DFT results

formula  space group  method  result
Mg2CdZnO4  R3m  SevenNet-l3i5 (machine-learned potential)  unit-cell volume (hexagonal axes) 257.4 Å³; number of atoms in the cell 24
C$_{6}$H$_{6}$BIO$_{2}$  No. 2  rVV10  cell volume V (32 atoms) 373.5 Å³; volume per atom 11.67 Å³